* ZnNi2Ga (space group P4/mmm): hybrid DFT (HSE06) lowest q = 0 optical phonon frequency ν_opt (minus sign if imaginary) 157.2 1/cm
* strontium yttrium silicide (SrYSi₃) (space group No. 63): DFT (r2SCAN) reflectance trough wavelength 510 nm, dip reflectivity R_dip 32 %
* Sr4Ti5Si4O22 (space group C2/m): DFT (r2SCAN) G 64.3 GPa, Young's modulus 168 GPa, Poisson's ratio ν 0.30, mass per unit volume 4.11 g/cc, bulk modulus of elasticity 139 GPa, universal elastic anisotropy (AU) 0.67
* silver palladium fluoride (AgPd₂F₁₁) (space group No. 72): r2SCAN+rVV10 energy above the ground-state hull 71 meV per atom, atomization energy per atom 2.82 eV/atom, mass per unit volume 4.15 g/cc